DFT results

We ran PBE0 on a hydrogen interstitial paired with a silicon-on-gallium substitution in β-Ga2O3 and found that its binding energy (positive if they attract) (Si_Ga(+1) + H_i(+1) → Si_Ga–H_i(+2)) is -0.30 eV.